DFT results

strained cells' levels (r²SCAN, without spin-orbit coupling) gives ordered W0.5Mo0.5O3 [R3] (temperature: 900, bands: hse06, carriers: electrons, doping: 19) an electron DP constant of 1.2 eV.
strained cells' levels (r²SCAN, without spin-orbit coupling) predicts that chalcopyrite lithium indium diselenide has an electron DP constant of 2.2 eV.